Computed values

DFT-HSE06 predicts that Fe₂P₂O₇ (space group C2/m, No. 12) has a cell volume (Z = 2) of 241.8 Å³.

DFT-r2SCAN gives TiCu₅La₂Ba₄O₁₄ (space group P4/mmm, No. 123) a volume of the conventional unit cell (26 atoms) of 367.1 Å³ and a volume per atom of 14.12 Å³.